orthorhombic CrAlS3 (Cmc2_1)
functional: PBEsol0
magnetic moment: 3.0 μB per formula unit

monoclinic Cu2RuO4 (P2/m)
functional: r²SCAN
total magnetic moment per formula unit: 0.02 μB

PuCoC2 (Amm2)
functional: GGA-PBEsol
remark: other calculations of this phase find no net moment
magnetic moment: 4.78 μB/formula unit

monoclinic Tl4As2O7 (C2/c)
functional: r2SCAN+rVV10
magnetic moment: 0.00 μB per formula unit

cubic PuSi3 (Pm-3m)
functional: DFT-LDA
remark: not the ground state
total magnetic moment: 4.06 μB/formula unit

tetragonal SrCu2Sb2 (P4/nmm)
functional: r2SCAN+rVV10
net moment: 0.00 μB/formula unit

monoclinic Y2Sn3Te6 (C2/m)
functional: r2SCAN+rVV10
magnetic moment: 0.00 μB per formula unit

trigonal InSiAsO6 (P312)
functional: r²SCAN
magnetic moment: 0.00 μB per formula unit